According to LDA, WTiC (P31m) has a unit cell volume (Z = 3) of 108.3 Å³ and a volume per atom of 12.03 Å³.